Computed values

Calculations on BaTiP$_{2}$ (barium titanium phosphide) in R-3m with PET-OMat-S (machine-learned potential) yield a second-order elastic constant C$_{44}$ of 54.57 GPa, a Poisson's ratio (Voigt–Reuss–Hill average) of 0.264, a v$_{L}$ (polycrystal) of 5.212 km/s, an aggregate shear-wave velocity V$_{S}$ of 2.950 km/s and a Θ$_{D}$ (elastic) of 343.5 K.

With PET-OMat-S (machine-learned potential), we obtain for SrZn$_{4}$Si$_{3}$ (strontium zinc silicide) in P4/mmm a second-order elastic constant C$_{44}$ of 50.66 GPa, a Poisson's ratio (Voigt–Reuss–Hill average) of 0.246, a v$_{L}$ (polycrystal) of 4.934 km/s, an aggregate shear-wave velocity V$_{S}$ of 2.864 km/s and a Θ$_{D}$ (elastic) of 356.8 K.

With SevenNet-0 (machine-learned potential), we obtain for the Nb-Cu-In compound Nb$_{4}$CuIn in I422 a second-order elastic constant C$_{44}$ of 41.86 GPa, a Poisson's ratio (Voigt–Reuss–Hill average) of 0.411, a v$_{L}$ (polycrystal) of 4.963 km/s, an aggregate shear-wave velocity V$_{S}$ of 1.924 km/s and a Θ$_{D}$ (elastic) of 249.1 K.

With PET-MAD-S 1.6 (machine-learned potential), we obtain for BaAl$_{2}$GaSi (barium aluminum gallium silicide) in I4mm a second-order elastic constant C$_{44}$ of 49.33 GPa, a largest normal-mode wavenumber at the simulation cell's Brillouin-zone center of 316.6 cm-1, a Poisson's ratio (Voigt–Reuss–Hill average) of 0.255, a v$_{L}$ (polycrystal) of 4.717 km/s, an aggregate shear-wave velocity V$_{S}$ of 2.704 km/s and a Θ$_{D}$ (elastic) of 320.0 K.

Calculations on the Sc-Ag-Zn-Al compound Sc$_{4}$Ag$_{2}$ZnAl in R-3m with DFT-HSE06 (remark: doubtful: differences from other cells or methods may come from unequal k-meshes, smearings or other settings) yield a second-order elastic constant C$_{44}$ of 32.39 GPa.

With DFT-PBEsol, we obtain for Ag$_{3}$Ca$_{3}$SbP$_{2}$ in P-6 a second-order elastic constant C$_{44}$ of 43.62 GPa, a Poisson's ratio (Voigt–Reuss–Hill average) of 0.257, a v$_{L}$ (polycrystal) of 4.707 km/s, an aggregate shear-wave velocity V$_{S}$ of 2.692 km/s and a Θ$_{D}$ (elastic) of 324.2 K.

Calculations on the K-Na-Sr-Sn compound KNaSrSn in F-43m with DFT-PBEsol yield a second-order elastic constant C$_{44}$ of 15.39 GPa, a Poisson's ratio (Voigt–Reuss–Hill average) of 0.231, a v$_{L}$ (polycrystal) of 3.303 km/s, an aggregate shear-wave velocity V$_{S}$ of 1.953 km/s and a Θ$_{D}$ (elastic) of 201.9 K.

Calculations on the Hf-Zr-Cu compound HfZrCu in P4/mmm with DFT-PBEsol yield a second-order elastic constant C$_{44}$ of 74.33 GPa, a polarization-averaged intraband plasma energy of 3.529 eV, an ω$_{p}$ (basal plane) of 3.738 eV, an intraband plasma frequency ω$_{p}$ (E ∥ c) of 3.067 eV, a direction-averaged resistivity scaling figure of merit (ρ$_{0λ}$) of 17.70 10⁻¹⁶ Ω m² and a resistivity–mean free path product in the basal plane of 15.17 10⁻¹⁶ Ω m².

With DFT-r2SCAN, we obtain for Sc2PdAg in Fm-3m a second-order elastic constant C$_{44}$ of 37.72 GPa, a Poisson's ratio (Voigt–Reuss–Hill average) of 0.353, a v$_{L}$ (polycrystal) of 4.747 km/s, an aggregate shear-wave velocity V$_{S}$ of 2.264 km/s and a Θ$_{D}$ (elastic) of 284.6 K.

With SevenNet-l3i5 (machine-learned potential), we obtain for TaSiP in P4/nmm a second-order elastic constant C$_{44}$ of 100.8 GPa, a Poisson's ratio (Voigt–Reuss–Hill average) of 0.331, a v$_{L}$ (polycrystal) of 6.089 km/s, an aggregate shear-wave velocity V$_{S}$ of 3.063 km/s and a Θ$_{D}$ (elastic) of 411.4 K.

With PET-OMAD-S (machine-learned potential), we obtain for Rb$_{2}$NaP (rubidium sodium phosphide) in P6$_{3}$/mmc a second-order elastic constant C$_{44}$ of 9.97 GPa, a Poisson's ratio (Voigt–Reuss–Hill average) of 0.257, a v$_{L}$ (polycrystal) of 3.099 km/s, an aggregate shear-wave velocity V$_{S}$ of 1.772 km/s and a Θ$_{D}$ (elastic) of 182.6 K.

Calculations on the Zn-Sc-Zr compound ZnSc$_{4}$Zr in P4/mmm with MACE-MPA-0 (machine-learned potential) yield a second-order elastic constant C$_{44}$ of 49.00 GPa, a Poisson's ratio (Voigt–Reuss–Hill average) of 0.245, a v$_{L}$ (polycrystal) of 4.852 km/s, an aggregate shear-wave velocity V$_{S}$ of 2.821 km/s and a Θ$_{D}$ (elastic) of 329.9 K.

Calculations on Na$_{2}$PdH$_{6}$ (sodium palladium hydride) in Fm-3m with DFT-PBEsol yield a second-order elastic constant C$_{44}$ of 17.03 GPa, a Poisson's ratio (Voigt–Reuss–Hill average) of 0.225, a v$_{L}$ (polycrystal) of 4.024 km/s, an aggregate shear-wave velocity V$_{S}$ of 2.398 km/s and a Θ$_{D}$ (elastic) of 360.3 K.

Calculations on the V-In compound V$_{2}$In in I4/mmm with PET-MAD-S 1.6 (machine-learned potential) yield a second-order elastic constant C$_{44}$ of 95.53 GPa, a Poisson's ratio (Voigt–Reuss–Hill average) of 0.303, a v$_{L}$ (polycrystal) of 5.481 km/s, an aggregate shear-wave velocity V$_{S}$ of 2.914 km/s and a Θ$_{D}$ (elastic) of 386.4 K.

With PET-OMAD-S (machine-learned potential), we obtain for the Cu-In-Sn compound Cu$_{12}$InSn$_{2}$ in I4/m a second-order elastic constant C$_{44}$ of 61.12 GPa, a Poisson's ratio (Voigt–Reuss–Hill average) of 0.395, a v$_{L}$ (polycrystal) of 4.089 km/s, an aggregate shear-wave velocity V$_{S}$ of 1.703 km/s and a Θ$_{D}$ (elastic) of 242.2 K.

Calculations on RuK$_{2}$O$_{2}$Cl$_{4}$ in I4/mmm with MACE-MPA-0 (machine-learned potential) yield a second-order elastic constant C$_{44}$ of 3.53 GPa, a Poisson's ratio (Voigt–Reuss–Hill average) of 0.296, a v$_{L}$ (polycrystal) of 2.847 km/s, an aggregate shear-wave velocity V$_{S}$ of 1.532 km/s and a Θ$_{D}$ (elastic) of 167.7 K.

Calculations on ordered Mg$_{0.2}$Hg$_{0.8}$Se$_{0.6}$Te$_{0.4}$ in R3m with DFT-PBEsol yield a second-order elastic constant C$_{44}$ of 11.39 GPa, a Poisson's ratio (Voigt–Reuss–Hill average) of 0.366, a v$_{L}$ (polycrystal) of 2.961 km/s, an aggregate shear-wave velocity V$_{S}$ of 1.361 km/s and a Θ$_{D}$ (elastic) of 145.9 K.

Calculations on ordered AlTlTe$_{0.5}$Se$_{1.5}$ in P3m1 with DFT-HSE06 yield a second-order elastic constant C$_{44}$ of 22.85 GPa, a Poisson's ratio (Voigt–Reuss–Hill average) of 0.268, a v$_{L}$ (polycrystal) of 3.472 km/s, an aggregate shear-wave velocity V$_{S}$ of 1.954 km/s and a Θ$_{D}$ (elastic) of 220.7 K.

Calculations on ZrIr2Ga in I4/mmm with PET-OMat-S (machine-learned potential) yield a second-order elastic constant C$_{44}$ of 82.49 GPa, a Poisson's ratio (Voigt–Reuss–Hill average) of 0.338, a v$_{L}$ (polycrystal) of 4.648 km/s, an aggregate shear-wave velocity V$_{S}$ of 2.298 km/s and a Θ$_{D}$ (elastic) of 304.1 K.

With PET-MAD-S 1.6 (machine-learned potential), we obtain for ordered Cd$_{0.5}$Zn$_{0.5}$Ga$_{2}$O$_{4}$ in R3m a second-order elastic constant C$_{44}$ of 48.46 GPa, a Poisson's ratio (Voigt–Reuss–Hill average) of 0.354, a v$_{L}$ (polycrystal) of 6.370 km/s, an aggregate shear-wave velocity V$_{S}$ of 3.028 km/s and a Θ$_{D}$ (elastic) of 457.0 K.

With PET-OMat-S (machine-learned potential), we obtain for ordered Sc$_{0.25}$In$_{0.25}$Al$_{0.5}$N in R3m a second-order elastic constant C$_{44}$ of 108.4 GPa, a Poisson's ratio (Voigt–Reuss–Hill average) of 0.248, a v$_{L}$ (polycrystal) of 8.341 km/s, an aggregate shear-wave velocity V$_{S}$ of 4.829 km/s and a Θ$_{D}$ (elastic) of 732.3 K.

Calculations on TiNbMo2O6 in R3 with CHGNet 0.3.0 (machine-learned potential) (remark: doubtful: it relaxed to a cell whose proportions differ from the given one's by over 8%) yield a second-order elastic constant C$_{44}$ of 47.02 GPa, a Poisson's ratio (Voigt–Reuss–Hill average) of 0.395, a v$_{L}$ (polycrystal) of 5.641 km/s, an aggregate shear-wave velocity V$_{S}$ of 2.352 km/s and a Θ$_{D}$ (elastic) of 346.7 K.

With MACE-MPA-0 (machine-learned potential), we obtain for Hf$_{6}$CO$_{2}$ in P-31m a second-order elastic constant C$_{44}$ of 68.19 GPa, a Poisson's ratio (Voigt–Reuss–Hill average) of 0.310, a v$_{L}$ (polycrystal) of 4.561 km/s, an aggregate shear-wave velocity V$_{S}$ of 2.392 km/s and a Θ$_{D}$ (elastic) of 318.3 K.

Calculations on the Ti-Ta-Sn compound Ti$_{2}$TaSn in P4/mmm with PET-OMat-S (machine-learned potential) yield a second-order elastic constant C$_{44}$ of 79.84 GPa, a Poisson's ratio (Voigt–Reuss–Hill average) of 0.303, a v$_{L}$ (polycrystal) of 4.771 km/s, an aggregate shear-wave velocity V$_{S}$ of 2.537 km/s and a Θ$_{D}$ (elastic) of 320.2 K.